Simulation summary

Task: estimate the GGA-PBEsol result for NbAu2 in I4/mmm.
Answer: lowest optical phonon at the zone centre (negative if imaginary) 82.73 cm⁻¹

Q: What does r²SCAN give for NiAs-type SV?
A: The lowest optical phonon at the zone centre (negative if imaginary) is 192.9 cm⁻¹.

Q: What does GGA-PBEsol give for Ga$_3$GdO$_6$ in R3, #146?
A: The lowest optical phonon at the zone centre (negative if imaginary) is 124.2 cm⁻¹.

Task: estimate the r²SCAN result for FeIn$_2$Si in P6$_3$/mmc, #194 (remark: doubtful: it relaxed to a cell whose proportions differ from the given one's by over 8%).
Answer: lowest optical phonon at the zone centre (negative if imaginary) 35.85 cm⁻¹

Q: What does PET-OMAD-S (machine-learned potential) give for In$_3$O$_2$ in R$\bar{3}$m, #166?
A: The lowest optical phonon at the zone centre (negative if imaginary) is -32.46 cm⁻¹.

Q: What does GGA-PBEsol give for Cr$_4$Ru in I4/m, #87?
A: The lowest optical phonon at the zone centre (negative if imaginary) is 158.5 cm⁻¹.

Task: estimate the PET-OMat-S (machine-learned potential) result for Ge$_4$HfMo$_2$Nb$_3$ in Amm2, #38.
Answer: lowest optical phonon at the zone centre (negative if imaginary) 89.87 cm⁻¹

Task: estimate the PET-OMAD-S+D3(BJ) (machine-learned potential) result for Al5GaN5As in P1.
Answer: lowest optical phonon at the zone centre (negative if imaginary) 150.6 cm⁻¹

Q: What does GGA-PBEsol give for AgCsTe$_2$Zn in I$\bar{4}$m2, #119?
A: The lowest optical phonon at the zone centre (negative if imaginary) is -33.55 cm⁻¹.

Task: estimate the HSE result for NbPd4 in I4/m (-1% biaxial strain in the (001) plane).
Answer: lowest optical phonon at the zone centre (negative if imaginary) 128.3 cm⁻¹

Q: What does LDA give for 4H-SnS2 in P63mc (+1.8% shear strain between [0001] and [1-100])?
A: The lowest optical phonon at the zone centre (negative if imaginary) is 31.58 cm⁻¹.

Task: estimate the LDA result for ClO$_2$Rb in Cmcm, #63 (+1% biaxial strain in the (001) plane).
Answer: lowest optical phonon at the zone centre (negative if imaginary) 20.60 cm⁻¹, mean electronic relative permittivity 2.811 and long-wavelength refractive index (mean over directions) 1.677

Task: estimate the MACE-MPA-0 (machine-learned potential) result for CaLaRu$_2$Sn$_2$ in P4mm, #99.
Answer: lowest optical phonon at the zone centre (negative if imaginary) 73.00 cm⁻¹

Task: estimate the GGA-PBEsol result for BCa$_2$Co$_2$Si in Immm, #71 (-3% biaxial strain in the (100) plane, other dimensions held).
Answer: lowest optical phonon at the zone centre (negative if imaginary) 105.2 cm⁻¹

Task: estimate the r²SCAN result for Cl$_4$Fr$_2$I$_2$Mn in I4/mmm, #139 (+1% biaxial strain in the (001) plane, other dimensions held).
Answer: lowest optical phonon at the zone centre (negative if imaginary) 30.40 cm⁻¹

Q: What does HSE give for SbSc$_2$Sn in R$\bar{3}$m, #166?
A: The lowest optical phonon at the zone centre (negative if imaginary) is 108.0 cm⁻¹.

Task: estimate the r²SCAN+rVV10 result for Se$_3$TeTiW in P3m1, #156.
Answer: lowest optical phonon at the zone centre (negative if imaginary) 13.92 cm⁻¹

Task: estimate the SevenNet-l3i5 (machine-learned potential) result for C$_6$Hf$_2$MoTa$_3$ in P$\bar{3}$m1, #164.
Answer: lowest optical phonon at the zone centre (negative if imaginary) 65.72 cm⁻¹

Task: estimate the GGA-PBEsol result for B$_2$La$_2$NiPdRh$_4$ in I4/mmm, #139 (-3% uniaxial strain along [001]).
Answer: lowest optical phonon at the zone centre (negative if imaginary) 40.50 cm⁻¹

Task: estimate the HSE result for LaPdSiSn$_2$ in I4mm, #107.
Answer: lowest optical phonon at the zone centre (negative if imaginary) 73.66 cm⁻¹

Q: What does HSE give for Ni$_5$Ti in Cmmm, #65 (-3% uniaxial strain along [001], other dimensions held)?
A: The lowest optical phonon at the zone centre (negative if imaginary) is 170.6 cm⁻¹.

Task: estimate the GGA-PBEsol result for La4IrZn3 in P4/mmm.
Answer: lowest optical phonon at the zone centre (negative if imaginary) -28.06 cm⁻¹

Q: What does r²SCAN give for GaTi$_3$Zn$_2$ in P4/mmm, #123?
A: The lowest optical phonon at the zone centre (negative if imaginary) is 107.4 cm⁻¹.

Q: What does HSE give for Co$_3$Ni in Pm$\bar{3}$m, #221 (at 1.5 GPa)?
A: The lowest optical phonon at the zone centre (negative if imaginary) is 194.7 cm⁻¹.

Task: estimate the r²SCAN result for VCoSi in F-43m (+0.8% biaxial strain in the (001) plane).
Answer: lowest optical phonon at the zone centre (negative if imaginary) 300.8 cm⁻¹, mean lattice thermal conductivity at 300 K 56.62 W/(m K), lattice thermal conductivity across the c axis at 300 K 55.70 W/(m K), lattice thermal conductivity along the c axis at 300 K 58.45 W/(m K) and mean lattice thermal conductivity at 300 K with a single isotope of each element 57.49 W/(m K)

Task: estimate the LDA result for AsB$_4$PSb$_2$ in R3m, #160.
Answer: lowest optical phonon at the zone centre (negative if imaginary) 82.49 cm⁻¹

Task: estimate the GGA-PBEsol result for Cu$_2$Zn$_3$ in R$\bar{3}$m, #166.
Answer: lowest optical phonon at the zone centre (negative if imaginary) 105.4 cm⁻¹

Task: estimate the HSE result for InOSn$_3$ in Pm$\bar{3}$m, #221 (+2% biaxial strain in the (001) plane).
Answer: lowest optical phonon at the zone centre (negative if imaginary) -228.8 cm⁻¹

Q: What does HSEsol give for L12 CrPd$_3$ (remark: not the ground state)?
A: The lowest optical phonon at the zone centre (negative if imaginary) is 143.5 cm⁻¹.

Q: What does PBEsol+D3 give for AgIn$_2$NaS$_4$ in I$\bar{4}$, #82?
A: The lowest optical phonon at the zone centre (negative if imaginary) is 46.79 cm⁻¹.

Q: What does HSEsol give for Cu2AlBSe4 in I-4 (+1.5% uniaxial strain along [001])?
A: The lowest optical phonon at the zone centre (negative if imaginary) is 70.72 cm⁻¹.

Q: What does GGA-PBEsol give for AgSr$_2$ in I4/mcm, #140?
A: The lowest optical phonon at the zone centre (negative if imaginary) is -28.07 cm⁻¹.